First-principles data

r2SCAN meta-GGA gives SrCa2YS4 (P2/m) an elastic constant (C11) of 123 GPa, an elastic constant (C12) of 33.5 GPa, an elastic constant (C13) of 42.4 GPa, an elastic constant (C22) of 123 GPa, an elastic constant (C23) of 44.9 GPa and an elastic constant (C33) of 114 GPa.

r2SCAN meta-GGA predicts that TiV$_{4}$W$_{3}$ (P4/mmm) has an elastic constant (C11) of 288 GPa, an elastic constant (C12) of 193 GPa, an elastic constant (C13) of 157 GPa, an elastic constant (C33) of 335 GPa, an elastic constant (C44) of 38.9 GPa and an elastic constant (C66) of 86.6 GPa.

r2SCAN meta-GGA predicts that LuU$_{4}$O$_{4}$S$_{5}$ (I4/mmm) has an elastic constant (C11) of 191 GPa, an elastic constant (C12) of 72.7 GPa, an elastic constant (C13) of 65.3 GPa, an elastic constant (C33) of 156 GPa, an elastic constant (C44) of 49.2 GPa and an elastic constant (C66) of 84.9 GPa.

r2SCAN meta-GGA predicts that Ir$_{2}$O$_{2}$F$_{3}$ (C2/c) has an elastic constant (C46) of -18.8 GPa.

r2SCAN+rVV10 predicts that NbTe3 (Cmcm) has an elastic constant (C44) of 9.7 GPa, an elastic constant (C55) of 40.9 GPa and an elastic constant (C66) of 19.5 GPa.

r2SCAN+rVV10 predicts that La$_{4}$AsP$_{2}$N (Cmcm) has an elastic constant (C11) of 134 GPa, an elastic constant (C12) of 54.1 GPa, an elastic constant (C13) of 35.8 GPa, an elastic constant (C22) of 109 GPa, an elastic constant (C23) of 41.5 GPa and an elastic constant (C33) of 104 GPa.

r2SCAN meta-GGA predicts that Ca$_{2}$PtScO$_{6}$ (P2$_{1}$/c) has an elastic constant (C11) of 247 GPa, an elastic constant (C12) of 141 GPa, an elastic constant (C13) of 104 GPa, an elastic constant (C22) of 277 GPa, an elastic constant (C23) of 105 GPa and an elastic constant (C33) of 293 GPa.

r2SCAN meta-GGA predicts that SrAg$_{2}$F$_{6}$ (P2$_{1}$/m) has an elastic constant (C46) of 6.8 GPa.

r2SCAN meta-GGA gives Zr4MnNiP2 (Pm) an elastic constant (C44) of 104 GPa, an elastic constant (C55) of 80.0 GPa, an elastic constant (C66) of 88.6 GPa, an elastic constant (C15) of -9.0 GPa, an elastic constant (C25) of 5.6 GPa and an elastic constant (C35) of -4.5 GPa.

r2SCAN+U gives BaMn$_{3}$Ti$_{18}$O$_{38}$ (P$\bar{1}$) an elastic constant (C44) of 88.0 GPa, an elastic constant (C55) of 91.3 GPa, an elastic constant (C66) of 82.8 GPa, an elastic constant (C14) of -12.1 GPa, an elastic constant (C15) of -12.5 GPa and an elastic constant (C16) of -8.9 GPa.

r2SCAN meta-GGA predicts that PdAu$_{6}$Zn (I4/mmm) has an elastic constant (C11) of 174 GPa, an elastic constant (C12) of 154 GPa, an elastic constant (C13) of 136 GPa, an elastic constant (C33) of 159 GPa, an elastic constant (C44) of 17.0 GPa and an elastic constant (C66) of 49.3 GPa.

r2SCAN meta-GGA predicts that Hf2NbVGe2 (Immm) has an elastic constant (C44) of 96.3 GPa, an elastic constant (C55) of 90.9 GPa and an elastic constant (C66) of 154 GPa.

r2SCAN meta-GGA gives Y$_{2}$MnFeGe$_{2}$C (Cm) an elastic constant (C44) of 88.2 GPa, an elastic constant (C55) of 63.3 GPa, an elastic constant (C66) of 60.9 GPa, an elastic constant (C15) of 7.8 GPa, an elastic constant (C25) of 7.9 GPa and an elastic constant (C35) of -21.6 GPa.

r2SCAN+rVV10 gives SrAgSbSe3 (P21/m) an elastic constant (C46) of -2.3 GPa.

r2SCAN+U predicts that FeRhF6 (R-3) has an elastic constant (C11) of 80.7 GPa, an elastic constant (C12) of -2.2 GPa, an elastic constant (C13) of 39.8 GPa, an elastic constant (C33) of 110 GPa, an elastic constant (C44) of 62.9 GPa and an elastic constant (C14) of -29.5 GPa.

r2SCAN meta-GGA gives Ti$_{5}$PtZn$_{4}$ (P4/mmm) an elastic constant (C11) of 143 GPa, an elastic constant (C12) of 130 GPa, an elastic constant (C13) of 117 GPa, an elastic constant (C33) of 157 GPa, an elastic constant (C44) of 89.7 GPa and an elastic constant (C66) of 98.7 GPa.